Crystal & Space group & Case & Functional & Isochoric volumetric heat capacity [MJ/(m³ K)] \\
\hline
triclinic GaTiF$_6$ & P-1, no. 2 & at 600 K & r2SCAN+U & 3.14 \\